r²SCAN predicts that ErAgS2 (space group I41md) (remark: has imaginary modes) has a most imaginary phonon frequency of -70 cm-1, a highest phonon frequency of 344 cm-1 and a highest longitudinal phonon frequency at gamma of 325 cm-1.